DFT results

## MgFeF₄ (C2/c), neutral Fe monovacancy (V_{Fe}), Fe-rich regime
r²SCAN+U results
net magnetic moment change Δμ: 2 μ_B